Calculated properties

| formula | symmetry | method | remark | result |
|---|---|---|---|---|
| Fr2MnBr4 | P2_1/m | r2SCAN+U+rVV10 | - | cell volume 551.9 Å³; number of atoms in the cell 14 |
| CaMg2As2 | P-3m1 | r²SCAN | - | unit cell volume 116.5 Å³; number of formula units Z 1 |
| Ag4Co | Ibam | GGA-PBEsol | - | volume of the conventional unit cell 316.9 Å³; number of formula units Z 4; volume per atom 15.85 Å³ |
| Lu5Si3 | P63/mcm | BLYP | - | unit cell volume 373.4 Å³; number of formula units Z 2 |
| Na2NpF6 | Immm | r²SCAN | - | volume of the unit cell (Z = 2) 245.7 Å³; volume per atom 13.65 Å³ |
| BaPbTe2 | R-3m | r²SCAN | - | volume of the conventional unit cell (hexagonal axes, 12 atoms) 473.1 Å³; volume per atom 39.42 Å³ |
| MgScIrNi | F-43m | r²SCAN | - | unit cell volume (Z = 4) 244.0 Å³ |
| V3S2 | R32 | GGA-PBEsol | - | conventional cell volume (hexagonal axes, 15 atoms) 207.6 Å³ |
| KCu4F8 | C2/m | r²SCAN | - | volume of the conventional unit cell 431.6 Å³; number of atoms in the cell 26; volume per atom 16.60 Å³ |
| Ag3AuSe2 | I4_132 | r2SCAN+rVV10 | - | volume of the conventional unit cell 983.5 Å³; number of atoms in the cell 48 |
| NbAu5 | P2/m | OFR2 | - | cell volume V (Z = 1) 103.7 Å³ |
| V2FeCo | P4/mmm | GGA-PBEsol | - | unit cell volume 46.05 Å³; number of atoms in the cell 4 |
| Sc6CuAuIn4 | I4/mmm | r2SCAN+D3(BJ)-ATM | - | unit-cell volume (Z = 2) 497.6 Å³ |
| La4RhH8 | Pm-3m | r²SCAN | - | volume of the unit cell (Z = 1) 195.9 Å³ |
| CdInSbTe | R3m | r²SCAN | - | unit cell volume (hexagonal axes, Z = 3) 423.6 Å³ |
| CuGa2Si2 | R-3m | r²SCAN | - | unit-cell volume (hexagonal axes, Z = 18) 1614 Å³; volume per atom 17.93 Å³ |
| MgMnGe | P4/nmm | SevenNet-l3i5 (machine-learned potential) | - | volume of the unit cell 98.04 Å³; number of atoms in the cell 6 |
| LiYTeS | P3m1 | r2SCAN+rVV10 | - | unit cell volume 104.4 Å³; number of formula units Z 1 |
| calcium bromide chloride | P2/m | GGA-PBEsol | doubtful: the cell's symmetry or starting geometry may have kept it from a lower structure | unit-cell volume (6 atoms) 180.9 Å³; volume per atom 30.15 Å³ |
| Mo2SiO7 | C2 | r2SCAN+rVV10 | - | volume of the unit cell (Z = 2) 228.2 Å³ |
| Al12Si | Im-3 | r²SCAN | - | volume of the conventional unit cell (Z = 2) 429.7 Å³ |
| HfPdCuGe2 | I-4m2 | GGA-PBEsol | - | unit cell volume (Z = 2) 156.8 Å³; volume per atom 15.68 Å³ |
| Na2PuCl6 | C2/m | GGA-PBEsol | - | unit cell volume (Z = 2) 504.0 Å³ |
| Cu2SiO3 | P212121 | r²SCAN | - | volume of the conventional unit cell (Z = 4) 259.9 Å³; volume per atom 10.83 Å³ |